CsFeSbCl6 in C2 / r2SCAN+U+rVV10 / hole mass (at 2° from the normal to the bc plane): 1.8 m_e / hole mass (at 2° from c): 9.2 m_e / hole mass (along b): 14 m_e
Li4PdPuO6 in C2 / r2SCAN+U / magnetic moment: 0.0 μB per atom
BaIn2Te2S2 in Cccm, (010) surface plane, outermost layer half a plane of Ba, subsurface S, from the bulk band edges / HSE06 / surface electron affinity: 1.9 eV
CaYCuTe3 in P2_1/m / HSE06+SOC / undoped Seebeck coefficient (best conducting, 600 K): -88 μV/K / undoped Seebeck coefficient (best conducting, 900 K): -84 μV/K / undoped Seebeck coefficient (second, 600 K): -559 μV/K / undoped Seebeck coefficient (second, 900 K): -414 μV/K / undoped Seebeck coefficient (third, 600 K): 796 μV/K / undoped Seebeck coefficient (third, 900 K): 633 μV/K
C12H21NO3S in P2_1 / r2SCAN+rVV10 / energy above hull: 168 meV/atom / cohesive energy: 4.39 eV/atom / density: 1.32 g/cm³
SrPaF6 in Fm-3m / HSE06 / calculated least direct gap: 3.32 eV
SrGe3Si4 in R-3m / r2SCAN, with independent particles / film's extinction coefficient k at 365 nm: 2.38 / film's refractive index n at 365 nm: 4.22
HoTi2Ga4 in I4/mmm, (101) surface plane, outermost layer 2 Ga, subsurface Ti / r2SCAN / work function: 4.5 eV